Simulation summary

Calculations on Y5Co2Zn in I4/mcm with r2SCAN yield a mean Bader basin volume (Y) of 19.9 Å³, a mean Bader basin volume (Co) of 27.7 Å³ and a mean Bader basin volume (Zn) of 37.6 Å³.
Calculations on Bi₂PtBa₂ in C2/m, #12 with r²SCAN+rVV10 yield a plasma frequency of 2.35 eV, a rms Fermi velocity of 4.37 ×10⁵ m/s, a resistivity times mean free path of 41.4 ×10⁻¹⁶ Ω m², a lowest plasma frequency of 1.29 eV, a highest plasma frequency of 3.43 eV and a resistivity times mean free path along best axis of 20.4 ×10⁻¹⁶ Ω m².
Calculations on GaNaPH in P3m1, #156 with PET-MAD-S 1.6 (machine-learned potential) (remark: without LO-TO splitting) yield a highest zone-center phonon of 1519 cm⁻¹.
Calculations on Au2SnS3 in Cmc21 with r²SCAN+rVV10 yield a band centre from the valence band top (filled shells, S 3p) of -3.33 eV.